r2SCAN run on SrZn5(10-11) surface (P6/mmm, hexagonal), terminated by half a plane of Zn over Zn and SrZn2 finished: direction-averaged surface stress (tensile positive) = 0.4 N/m
r²SCAN+U run on Ni(O2)F (C2221), at 300 K finished: median group velocity of heat-carrying phonons along the direction of lowest thermal conductivity = 2.2 km/s, median relaxation time of heat-carrying phonons along the lowest-κ direction = 1.6 ps
r2SCAN run on NaTiNbSe4 (Cm, monoclinic) finished: resistivity × MFP, worst axis = 960 ×10⁻¹⁶ Ω m²
r2SCAN run on NbMoIr2 (P4/mmm, tetragonal) finished: electric field gradient asymmetry η at the molybdenum nucleus = 0.00
r2SCAN run on Ti4PdCu(001) surface (Cmmm, orthorhombic) finished: specific surface energy = 2.1 J/m2
r2SCAN run on K2TeO4 (Fddd) finished: conduction-band effective mass along b = 0.65 mₑ, electron effective mass along the a axis = 0.66 mₑ, me*[001] = 0.69 mₑ
r2SCAN run on Mg3RuPd2Ge3 (P-62m, hexagonal) finished: density of electronic states g(E) within roughly 0.4 eV on either side of the Fermi level = 0.414 states/eV per atom
r²SCAN+D3(BJ) run on InAlS3 (Cmc2_1, orthorhombic) finished: formation energy from the elements = -1.1 eV atom⁻¹